Crystal & Symmetry & Functional & Absorption cross section per particle volume (C$_{abs}$/V) for a small sphere immersed in water, 400 to 700 nm [μm²/μm³] & Absorption cross section per particle volume (C$_{abs}$/V) for a small sphere immersed in water, 700 to 1350 nm [μm²/μm³] \\
\hline
tetragonal Ta$_{2}$WBe$_{2}$ & No. 127 & r2SCAN & 13 & 5.4 \\
rhombohedral Rh$_{3}$ZnIn$_{3}$ & No. 166 & r2SCAN & 26 & 5.5 \\
monoclinic NiGe$_{2}$ & No. 12 & r2SCAN & 10 & 3.9 \\
YTa4C4 & I4/m & r2SCAN & 17 & 5.1 \\
cubic TcBe$_{22}$ & No. 227 & r2SCAN & 12 & 4.8 \\
Ca4Ga2Sn5 & P2/m & r2SCAN & 13 & 7.2 \\
monoclinic RhPt$_{2}$Bi$_{4}$ & No. 12 & r2SCAN & 15 & 3.6 \\
orthorhombic MgIrCu & No. 74 & r2SCAN & 18 & 5.1 \\
monoclinic Mg$_{2}$AlSn & No. 11 & r2SCAN & 7.0 & 4.1 \\
monoclinic Cu$_{5}$Zn & No. 12 & r2SCAN & 29 & 0.70 \\
Sn5AsP4 & Immm & r2SCAN & 7.5 & 6.1 \\
Ta2RhS6 & C2/m & r2SCAN+rVV10 & 8.8 & 6.4 \\
cubic Sr$_{2}$MgNbO$_{6}$ & No. 225 & r2SCAN & 0.51 & 15 \\
cubic Ba$_{3}$BiO & No. 221 & r2SCAN+rVV10 & 9.1 & 21 \\
orthorhombic LaY$_{3}$B$_{24}$ & No. 65 & r2SCAN & 11 & 25 \\
orthorhombic V$_{4}$C$_{3}$ & No. 65 & r2SCAN & 14 & 4.8 \\